Computed values

Calculations on trigonal AgBiHgI6 (P312) with r²SCAN+rVV10 yield a volume of the unit cell of 334.7 Å³, a number of formula units Z of 1 and a volume per atom of 37.19 Å³.

Calculations on monoclinic Ta5S8 (C2/m) with r²SCAN+D3(BJ) yield a conventional cell volume of 464.3 Å³, a number of formula units Z of 2 and a volume per atom of 17.86 Å³.